DFT results

At the r²SCAN level, Ti2RuSi [Fm-3m] shows a unit cell volume (16 atoms) of 233.0 Å³.
At the PBEsol level, Ge$_3$Si$_2$C$_3$ [#6] shows a cell volume (8 atoms) of 109.9 Å³.